| crystal | space group | functional | reflectance (450 nm) [%] | reflectance (550 nm) [%] | reflectance (633 nm) [%] | reflectance (650 nm) [%] |
|---|---|---|---|---|---|---|
| Mg₁₅Zn | P6̄m2 | r²SCAN | 91 | 92 | 91 | 91 |